Computed values

crystal, symmetry, theory, unit-cell volume [Å³], number of formula units Z
orthorhombic BaAuAgGe2, F222, GGA-PBEsol, 441.6, 4